Computed values

r²SCAN predicts that MgCuGe (P4/nmm, #129) has a phonon contribution to the resistivity at room temperature along the best-conducting axis of 7.67 μΩ·cm, a maximum-to-minimum directional resistivity ratio of 1.77, a ρ$_{ph}$(77 K) from Ziman's formula with r2SCAN of 1.36 μΩ·cm, a temperature coefficient of the phonon-limited resistivity at room temperature in r2SCAN of 0.36 % per K, a τ$_{Drude}$ (300 K, r2SCAN) of 15.2 fs and a Drude plasma frequency calculated with r2SCAN of 6.00 eV. GGA-PBE gives TiSiC2 (P3m1) an average volume per atom of 11.8 Å³ per atom. GGA-PBE gives hexagonal TiB$_2$ a mass density of 4.50 g cm⁻³, a ΔE vs. competing phases of -334 meV per atom, a crystal binding energy relative to isolated atoms of 6.99 eV per atom and a total density of states (TDOS) at E$_F$ of 0.13 per eV per atom. As measured, it has a density of 4520 kg/m³ (hexagonal) and a cohesive energy of 1860 kJ/mol. G0W0 from r2SCAN predicts that spinel MgRh$_2$O$_4$ (Fd$\bar{3}$m, #227) has a minimum direct band gap E$_g$ (G0W0 on r2SCAN) of 2.85 eV and an energy of the minimum direct gap above E$_g$ in r²SCAN-based G₀W₀ of 0.00 eV. r²SCAN predicts that TaAs (I4$_1$md, #109) has a mass density of 12.25 g cm⁻³, a ΔE vs. competing phases of -54 meV per atom, a crystal binding energy relative to isolated atoms of 6.05 eV per atom and a total density of states (TDOS) at E$_F$ of 0.05 per eV per atom. r²SCAN gives KLa$_2$Te$_2$ (P4/nmm, #129) a calculated band gap of 0.00 eV. PBE+D3(BJ) predicts that an atomically thin sheet of β-GaS (P6$_3$/mmc, #194) (4 layers) has an energy of cleavage of 0.30 J/m^2. PBE0@PBE predicts that cubic BAs (at 9 GPa) has a calculated band gap of 2.39 eV. Measurements on BAs (zincblende, F-43m) at ambient pressure find a band gap of 1.82 eV. HSE06@PBE gives KO (P63/mmc) a calculated band gap of 4.26 eV. r2SCAN+rVV10 gives Heusler Cu$_2$TiIn a total magnetic moment per atom of 0.00 Bohr magnetons per atom. r²SCAN gives ZrMo$_2$Ni$_2$B$_4$ (Immm, #71) a mass density of 7.91 g cm⁻³, a ΔE vs. competing phases of 141 meV per atom, a crystal binding energy relative to isolated atoms of 6.18 eV per atom and a total density of states (TDOS) at E$_F$ of 0.43 per eV per atom. r²SCAN gives PtAg (P4/mmm, #123) a density of states N(E) averaged over approximately E$_F$ ± 0.2 eV of 0.536 states/eV per atom, a mean magnitude of the group velocity on the Fermi surface of 6.516 10⁵ m/s, a Voigt–Reuss–Hill shear modulus of 44.54 GPa, a polycrystalline Young's modulus (Hill) of 123.0 GPa, an elastic stiffness constant C$_{11}$ of 302.6 GPa and an elastic stiffness constant C$_{12}$ of 95.98 GPa.